Computed values

r2SCAN+rVV10 run on C₉H₄BrN₃S₂ (P2₁/c) finished: energy above the convex hull = 338 meV atom⁻¹, atomization energy per atom = 5.16 eV per atom, ρ = 2.04 g/cm^3
r2SCAN run on AgSn₂GeSe₄ (P2/m) finished: 4d-projected local density of states at the Fermi level per eV per silver atom = 0.10, 5s-projected local density of states at the Fermi level per eV per tin atom = 0.24, 5p-projected local density of states at the Fermi level per eV per tin atom = 0.074, 4s-projected local density of states at the Fermi level per eV per germanium atom = 0.075, 4p-projected local density of states at the Fermi level per eV per germanium atom = 0.12, 4p-projected local density of states at the Fermi level per eV per selenium atom = 0.31
r2SCAN run on Cu₃GaCr₈Se₁₆ (R3m) finished: saturation magnetisation μ_0M_s = 0.46 T, spin polarization of the density of states at the Fermi level = 65 %
r2SCAN run on LaCrOTe₂ (Pnma) finished: V/N = 23.2 Å^3/atom
r2SCAN run on Ba6Ag5Ge (Immm) finished: mean Ba Bader volume = 29.8 Å3, mean Ag Bader volume = 37.2 Å3, mean Ge Bader volume = 40.7 Å3
r2SCAN+rVV10 run on TlCd₂InCl₈ (C2/m) finished: energy spacing of the two uppermost valence bands = 0.48 eV
r2SCAN run on Zr₁₀RhSb₅ (I422) finished: volume-normalized absorption cross section of a small nanosphere in water (400–700 nm) = 17 μm²/μm³, volume-normalized absorption cross section of a small nanosphere in water (700–1350 nm) = 5.3 μm²/μm³
r2SCAN+U run on Ca₂MnGeO₆ (P2₁/c), at a temperature of 300 K finished: lattice heat conductivity = 7.7 W/(m K), isotopically pure κ_ph = 7.7 W/(m K), lattice thermal conductivity κ_L for 100 nm grains = 5.4 W/(m K), lattice thermal diffusivity = 2.5 mm²/s, C_V = 3.06 MJ/(m³ K), anharmonic linewidth/frequency (heat-capacity-weighted, %) = 1.9